DFT results

Compound & Method & Interface energy [J/m²] \\
\hline
CoSi$_{2}$–Si(110) interface & DFT-r2SCAN & 1.08 \\